{"formula": "PtTeSe on WSi2N4", "xc": "r2SCAN+rVV10", "areal binding energy [meV/Å²]": 17.1, "d_int [Å]": 3.36, "interfacial dipole [eV]": 0.218}